Calculated properties

Formula	Space group	Case	Theory	Remark	Result
PbBi2Se4	No. 166	-	r²SCAN+SOC	-	VB spin splitting 0.00 meV; valence-band spin-splitting constant 0.00 eV Å; spin-splitting energy ΔE (CB) 0.00 meV; CB spin-splitting coefficient α 0.00 eV Å
hexagonal HgO	-	(11-20)-oriented surface, outermost layer HgO2, subsurface 2 Hg, from the bulk band edges	r²SCAN+rVV10	-	CBM depth below vacuum 4.86 eV
V2Ni3Pt4	C2/m	-	DFT-r2SCAN	-	electric field gradient (EFG) Vzz at vanadium nuclei 1.67 ×10²¹ V/m²; EFG asymmetry (V) 0.35; modulus of the vanadium nuclear quadrupole coupling e²Qq/h 2.10 MHz; highest zero-field quadrupole resonance frequency of the V nuclei 0.443 MHz
Cu2CdGeSeS3	Cm	neutral Cu vacancy, Cu-rich	DFT-r2SCAN	-	defect formation enthalpy ΔHf 0.53 eV
ScAsS3	No. 62	at 300 K	r²SCAN+rVV10	-	median group velocity of heat-carrying phonons along the direction of highest thermal conductivity 2.0 km/s; τ_median of heat carriers along the axis of largest κ 5.8 ps
H-phase Ti2AlN(0001)/trirutile ZnSb2O6(101) junction	-	-	r²SCAN+rVV10	this method failed a lab check: work of separation	work of interfacial separation 5.12 J m⁻²
BaBi2Se4	Cmcm	(001) surface, ending in Se over Bi, from the bulk band edges	DFT-HSE06	-	surface ionization energy 5.78 eV
CsH5P2O6	No. 15	vacant hydrogen site, site 8f at 0.19 0.43 0.4, in equilibrium with the phases into which the crystal would decompose	r²SCAN with HSE06 band edges	By its imaginary polar vibration the perfect crystal would distort at 0 K, and these numbers are for the undistorted form	formation energy (EF = Eg/2) 0.68 eV
NbPt	No. 10	-	DFT (LDA)	-	density of states N(E) averaged over approximately EF ± 0.2 eV 0.587 states/eV per atom
AcSnGe	No. 74	(105)-oriented surface	DFT-r2SCAN	-	γ_surf 0.51 J m⁻²
ZnSn2O5	Cmcm	(001) surface, ending in O over SnO, from the bulk band edges	DFT-HSE06	-	CBM depth below vacuum 4.80 eV
HgZn4SeTe4	No. 8	+1.5% biaxial strain in the (001) plane, other dimensions held	DFT-r2SCAN	-	lowest zone-center optical phonon frequency (negative if imaginary) 28.07 1/cm
Tl2MnF5·H2O	No. 63	(100)-oriented surface, outermost layer Tl, subsurface F	r²SCAN+U+rVV10	-	γ_surf 0.30 J m⁻²
At2Cl	No. 5	-	r²SCAN shifted to the HSE06 gap+SOC	-	calculated optical absorption onset relative to Eg 0.31 eV; direct optical absorption onset E_onset at 10 μm⁻¹ 1.80 eV; linear absorption coefficient (direct transitions, 589 nm) 25 per μm; ideal solar cell efficiency for a 0.5 μm thick absorber with direct absorption only 23.3 %
Pnma SrTa2O6(101) on P63mc ZnS(10-10) [4H polytype]	-	-	r²SCAN+rVV10	-	work of interfacial separation 0.872 J m⁻²; d_min (film–substrate) 1.95 Å; dipole-induced potential shift at the interface -2.05 eV
Ti4C2AsTe	No. 187	-	DFT-r2SCAN	-	D(EF) 0.43 per eV per atom
NbFe3Al2	C2/m	-	DFT-r2SCAN	-	average volume per atom 13.2 Å^3/atom
Pt3Al	No. 221	-3.6% biaxial strain in the (001) plane	MEAM (force field)	-	strain energy 39.26 meV atom⁻¹; mean in-plane stress σ∥ (positive = tensile) -13.18 GPa
Rb2PuSbTe4	No. 10	-	r²SCAN+rVV10	-	magnetization M 0.00 Bohr magnetons per atom
Sc5AuIn4	P4/mmm	-	DFT-r2SCAN	-	mean atoms-in-molecules (AIM) charge on Sc 1.35 e; mean atoms-in-molecules (AIM) charge on Au -1.69 e; mean atoms-in-molecules (AIM) charge on In -1.27 e
ReMo3O12	No. 229	-	DFT-PBEsol	-	lowest zone-center optical phonon frequency (negative if imaginary) -143.3 1/cm
OsC4O4Cl2	No. 136	-	r²SCAN+rVV10 shifted to the HSE06 gap	-	n⊥c (λ = 589 nm) 1.90; index of refraction for c-polarized light (589 nm) 2.01
Ni3B	No. 62	neutral vacant nickel site, site 8d at 0.18 0.06 0.66, Ni-rich	DFT-r2SCAN	-	formation energy before geometry optimization 1.72 eV; change in net magnetisation 0.0 μ_B
Y4Mg5	No. 139	-	DFT-r2SCAN	-	Y 4d partial density of states at the Fermi level per eV per Y atom 0.98